Simulation summary

With r²SCAN, we obtain for orthorhombic SmCrSe₃ [Pnma] an energy of formation of -1.51 eV/atom.